Simulation summary

Within r2SCAN+U, triclinic Mn3 O5 in P1̄, no. 2 is found to have an elastic shear modulus of 66.6 GPa, a Young's modulus E of 175 GPa, a Poisson's coefficient ν of 0.32, a ρ of 4.91 g/cm3, a modulus of hydrostatic compression of 153 GPa and a universal elastic anisotropy (AU) of 0.43. orthorhombic Cr1 Si1 V6 in Amm2, no. 38 was studied in r2SCAN, where its abs. cross section per particle volume (small sphere in water, 400–700 nm) equals 10 μm²/μm³ and its abs. cross section per particle volume (small sphere in water, 700–1350 nm) equals 3.6 μm²/μm³. Fm-3m Al(100) on I4/mmm Ba2ZnN2(001) was studied in r2SCAN+rVV10 (remark: this method failed a lab check: work of separation), where its work of separation W_sep equals 1.07 J m⁻². CdSe in R3m was studied in r2SCAN+rVV10, where its mass-specific isochoric heat capacity at 298 K equals 0.251 J/g·K.